First-principles data

CaNiGe (P4/nmm, #129); r²SCAN; ωp (E ∥ a) 4.8 eV; plasma energy along the c axis 2.8 eV
alpha-cobalt dicyanamide(100) surface, terminated by N (out of 3 N), with half a plane of C, 2 N (out of 3 N) and Co beneath, from the bulk band edges; r²SCAN; conduction band minimum below the vacuum level 5.17 eV